First-principles data

formula & space group & system & method & remark & result & observed \\
\hline
rock-salt BaTe & Fm-3m & Te vacancy & r2SCAN+rVV10 with HSE06 band edges & further charges may be stable & (2+/+) CTL above the VBM 1.15 eV; (2+/+) CTL below the CBM 1.16 eV; (+/0) CTL above the VBM 2.25 eV; (+/0) CTL below the CBM 0.05 eV & - \\
Er$_2$LaNa$_3$Te$_6$ & C2/m & - & r2SCAN+rVV10 & 4f levels left out & energy above the ground-state hull 6 meV/atom; D$_{calc}$ 5.71 g/cm³; formation energy per atom including spin-orbit coupling -1.563 eV/atom & - \\
PdTeO$_3$ & P2$_1$/m & -1% (001) biaxial strain & r2SCAN+rVV10 & - & a-axis lattice constant 3.845 angstrom; cell parameter along the b axis 6.175 angstrom; lattice parameter c 6.447 angstrom; D$_{calc}$ 6.289 g/cm³; average distance from each atom to its closest neighbor 1.931 angstrom; shortest Te–neighbor distance in the first coordination shell 1.892 angstrom & - \\
P63/mmc InGaO3(0001) on Cmc21 Si2N2O(100) & - & - & r2SCAN+rVV10 & - & shortest interfacial contact distance 1.69 angstrom & - \\
CrF$_6$ & R$\bar{3}$ & - & vdW-DF3-opt2 & - & average volume per atom 12.8 A^3/atom & - \\
ZnBi$_2$O$_4$ & Ccce & - & r2SCAN+D4 & - & ΔH$_f$ -1.27 eV/atom & - \\
ordered PbS$_{0.25}$Te$_{0.75}$ & C2/m & +1.5% [010] uniaxial strain, lateral dimensions fixed & r2SCAN0 & - & calculated minimum vertical band gap 1.939 eV & - \\
Zr2TiC2 & C2/m & - & r2SCAN & - & ΔH$_f$ -0.83 eV/atom & - \\
OsCl2F3 & P-1 & 189Os Mössbauer spectrum & r2SCAN+rVV10 & - & Os IS (vs. 189Ir source) 0.21 mm/s & - \\
HgSr$_2$P$_2$ & Cmc2$_1$ & $\mathrm{Sb_{P}}$ (8-fold site), 1 out of 12 & r2SCAN & - & a-axis lattice constant 4.374 angstrom; cell parameter along the b axis 16.64 angstrom; lattice parameter c 7.584 angstrom; mean dopant–neighbour distance over the 8 closest atoms 3.200 angstrom; ΔV/V (per-atom volumes) 2.141 % & - \\
Zn$_2$Zr & P6$_3$/mmc & - & r2SCAN & - & ΔH$_f$ -0.36 eV/atom & Zn2Zr (Fd-3m): formation enthalpy -148 kJ/mol (298 K) \\
AgCu3O2 & R-3m & (01-15) surface, ending in half a plane of AgCu over O, from the bulk band edges & r2SCAN & - & surface electron affinity (EA) 4.36 eV & - \\
Al$_3$FeNb$_2$ & P6$_3$/mmc & - & r2SCAN & - & 11 component of the elastic stiffness tensor in Voigt notation 307 GPa; 12 component of the elastic stiffness tensor in Voigt notation 82.0 GPa; 13 component of the elastic stiffness tensor in Voigt notation 88.1 GPa; 33 component of the elastic stiffness tensor in Voigt notation 291 GPa; 44 component of the elastic stiffness tensor in Voigt notation 111 GPa & - \\
In$_4$NiPd & Fmmm & $\mathrm{Pb_{In}}$, 1 out of 16 & SevenNet-l3i5 (machine-learned potential) & - & substitutional energy 0.48 eV & - \\
UIr3 & Pm-3m & - & r2SCAN & - & shear elastic modulus 134 GPa; tensile modulus 347 GPa & - \\
Zn$_2$MgTeO$_6$ & C2/c & - & HSE06 & - & calculated VBM–CBM gap 3.85 eV & - \\
Al$_4$GaMo & Cmc2$_1$ & - & r2SCAN & - & minimum Al–Al interatomic distance 2.69 angstrom; Ga–Al nearest-neighbor distance 2.69 angstrom; Mo–Al nearest-neighbor distance 2.71 angstrom & - \\
ScBr$_3$ & R$\bar{3}$ & - & r2SCAN+rVV10 & - & bulk modulus K 16 GPa & - \\
Cu$_2$La$_3$Ca & Pmc2$_1$ & - & r2SCAN & - & CIELAB lightness L* 83; redness (a*) -4; CIELAB b* (+ yellow, − blue) 11; colour coordinate C* (CIELAB) 11 & - \\
Au$_2$Pd$_9$Zr & P4/mmm & - & r2SCAN & - & Re(ε) at 633 nm -4.9; ε″(633 nm) 20 & - \\
VTaBa$_2$S$_6$ & C2/m & - & r2SCAN & - & m$_h$* (∥ b) 1.7 m0; hole effective mass at 14° from the normal to the bc plane 1.9 m0; hole effective mass at 14° from the c axis 2.7 m0 & - \\
InAgF$_6$ & R$\bar{3}$ & - & r2SCAN & - & B/G 1.43; v$_l$ 3.49 km/s; transverse sound velocity 2.10 km/s; mean acoustic wave velocity 2.32 km/s; Debye temperature 288 K; minimum lattice contribution to the thermal conductivity 0.74 W m⁻¹ K⁻¹ & - \\
SnTi$_3$C & Pm$\bar{3}$m & - & r2SCAN & - & near-Fermi-level density of states (DOS, window half-width ≈ 0.4 eV) 1.116 states/eV per atom; Hill shear modulus 23.15 GPa; Hill Young's modulus E$_H$ 66.23 GPa; C$_{11}$ 179.3 GPa; C$_{12}$ 148.9 GPa; C$_{44}$ 30.68 GPa & - \\
Cu$_2$NiBa & R3m & - & TASK & - & near-Fermi-level density of states (DOS, window half-width ≈ 0.2 eV) 0.511 states/eV per atom; average Fermi velocity 5.488 10⁵ m/s & - \\